{"compound": "VTl2Br5", "space_group": "Cmcm", "method": "r2SCAN+U+rVV10", "volume of the conventional unit cell [Å³]": 1025, "number of atoms in the cell": 32, "volume per atom [Å³]": 32.03}